{"formula": "CoPaTe2", "sg": "R3m", "xc": "HSE06", "calculated layer band gap [eV]": 1.01}
{"formula": "TlMo2O2Cl7", "sg": "Pmmn", "xc": "r2SCAN+U+rVV10", "calculated layer band gap [eV]": 2.44, "calculated layer least direct gap [eV]": 2.47, "calculated layer band gap with spin-orbit coupling [eV]": 2.43}
{"formula": "Sn2SeS3", "sg": "Pm", "xc": "HSE06", "calculated layer band gap [eV]": 1.89}
{"formula": "P (phosphorus)", "sg": "Pm", "xc": "HSE06", "calculated layer band gap [eV]": 1.82}
{"formula": "C9H10NO9Sm", "sg": "P-1", "xc": "HSE06", "remark": "4f levels left out", "calculated layer band gap [eV]": 3.94}
{"formula": "TaO2Cl (tantalum dioxychloride)", "sg": "Cmcm", "xc": "HSE06", "calculated layer band gap [eV]": 3.81}